crystal & space group & case & functional & result \\
\hline
Cu2BeBS4 & I-4 & - & GGA-PBE & shear modulus 44 GPa; Young's modulus 114 GPa \\
BSb & F-43m & - & GW (G0W0@PBE) & computed band gap 1.13 eV \\
L1₂-ordered AgPt$_{3}$ & - & - & DFT-LDA & computed band gap 0.00 eV \\
beta-GaSe & P6$_{3}$/mmc & 2D form, layer number N = 1 & PET-OMat-S+D3(BJ) (machine-learned potential) & cleavage energy 0.29 J/m² \\